First-principles data

Calculations on titanium osmium germanide (Ti₃Os₅Ge₂) (space group R-3m, #166) with PET-MAD, by thermodynamic integration yield a melting temperature Tm calculated with a foundation potential of 2018 K, a melting enthalpy ΔHm from a foundation-model potential of 441 kJ/mol and a relative volume change upon melting from a universal machine-learning interatomic potential of 10.8 %.

With PET-OMat, by thermodynamic integration, we obtain for barium neodymium ruthenium oxide (Ba₂NdRuO₆) (space group C2/m, #12) a melting temperature Tm calculated with a foundation potential of 1429 K, a melting enthalpy ΔHm from a foundation-model potential of 183 kJ/mol and a relative volume change upon melting from a universal machine-learning interatomic potential of 33.3 %.

With PET-MAD, by thermodynamic integration, we obtain for ScPt₂Ga₄ intermetallic (space group R-3m, #166) a melting temperature Tm calculated with a foundation potential of 1071 K, a melting enthalpy ΔHm from a foundation-model potential of 115.5 kJ/mol and a relative volume change upon melting from a universal machine-learning interatomic potential of 5.8 %.

Calculations on Hf₂TaC₂N (space group P-3m1, #164) with PET-MAD, by thermodynamic integration yield a melting temperature Tm calculated with a foundation potential of 3432 K, a melting enthalpy ΔHm from a foundation-model potential of 464.4 kJ/mol and a relative volume change upon melting from a universal machine-learning interatomic potential of 17.2 %.

Calculations on niobium carbide (Nb₁₀C₇) (space group C2/m, #12) with PET-MAD, by thermodynamic integration yield a melting temperature Tm calculated with a foundation potential of 3083 K, a melting enthalpy ΔHm from a foundation-model potential of 877 kJ/mol and a relative volume change upon melting from a universal machine-learning interatomic potential of 5.5 %.

With PET-MAD, by thermodynamic integration, we obtain for zirconium gallium antimonide (Zr₅GaSb₃) (space group P6₃/mcm, #193) a melting temperature Tm calculated with a foundation potential of 2076 K, a melting enthalpy ΔHm from a foundation-model potential of 319.5 kJ/mol and a relative volume change upon melting from a universal machine-learning interatomic potential of 10.6 %.

With PET-OMat, by thermodynamic integration, we obtain for holmium copper aluminum silicide (Ho₃Cu₃AlSi₂) (space group Cmc2₁, #36) a melting temperature Tm calculated with a foundation potential of 1293 K, a melting enthalpy ΔHm from a foundation-model potential of 189.0 kJ/mol and a relative volume change upon melting from a universal machine-learning interatomic potential of 4.5 %.

With PET-MAD, by thermodynamic integration, we obtain for niobium digermanide (NbGe₂) (space group P6₂22, #180) a melting temperature Tm calculated with a foundation potential of 1752 K, a melting enthalpy ΔHm from a foundation-model potential of 100.8 kJ/mol and a relative volume change upon melting from a universal machine-learning interatomic potential of 12.5 %. In experiments on it, the melting point is 1680 °C (congruent, thermal analysis).

Calculations on Sc₃Au intermetallic (space group Pnma, #62) with PET-MAD, by thermodynamic integration yield a melting temperature Tm calculated with a foundation potential of 1191 K, a melting enthalpy ΔHm from a foundation-model potential of 46.0 kJ/mol and a relative volume change upon melting from a universal machine-learning interatomic potential of 2.6 %.

With PET-OMat, by thermodynamic integration, we obtain for calcium phosphide (Ca₅P₃) (space group P6₃/mcm, #193) a melting temperature Tm calculated with a foundation potential of 1498 K, a melting enthalpy ΔHm from a foundation-model potential of 100.8 kJ/mol and a relative volume change upon melting from a universal machine-learning interatomic potential of 10.4 %.

With PET-MAD, by thermodynamic integration, we obtain for Sc3ReO (space group C2/m) a melting temperature Tm calculated with a foundation potential of 1296 K, a melting enthalpy ΔHm from a foundation-model potential of 63.5 kJ/mol and a relative volume change upon melting from a universal machine-learning interatomic potential of 8.6 %.

Calculations on NdTiBi3 (space group Pbcm) with PET-OMat, by thermodynamic integration yield a melting temperature Tm calculated with a foundation potential of 931 K, a melting enthalpy ΔHm from a foundation-model potential of 59.5 kJ/mol and a relative volume change upon melting from a universal machine-learning interatomic potential of 4.5 %.

Calculations on Sm₂Au₉Al₁₄ intermetallic (space group I4/mmm, #139) with PET-OMat, by thermodynamic integration yield a melting temperature Tm calculated with a foundation potential of 1039 K, a melting enthalpy ΔHm from a foundation-model potential of 505 kJ/mol and a relative volume change upon melting from a universal machine-learning interatomic potential of 1.8 %.

With PET-OMat, by thermodynamic integration, we obtain for titanium germanide (Ti₂Ge) (space group P6₃/mmc, #194) a melting temperature Tm calculated with a foundation potential of 1645 K, a melting enthalpy ΔHm from a foundation-model potential of 39.0 kJ/mol and a relative volume change upon melting from a universal machine-learning interatomic potential of 5.1 %.

With PET-OMat, by thermodynamic integration, we obtain for NdTb₃Zn₂ intermetallic (space group P4/mmm, #123) a melting temperature Tm calculated with a foundation potential of 794 K, a melting enthalpy ΔHm from a foundation-model potential of 63.6 kJ/mol and a relative volume change upon melting from a universal machine-learning interatomic potential of 2.9 %.